[r2SCAN shifted to the HSE06 gap] Li₃LaSm₂Se₆ (space group C2/m, #12): refractive index at 589 nm normal to the ab plane = 2.58, refractive index na at 589 nm = 2.71, refractive index nb at 589 nm = 2.71
[r2SCAN shifted to the HSE06 gap with spin–orbit coupling] KTlPb2Br6 (space group R3): refractive index for 589 nm light polarised normal to the c axis = 2.39, real part of the refractive index for E ∥ c at 589 nm = 2.32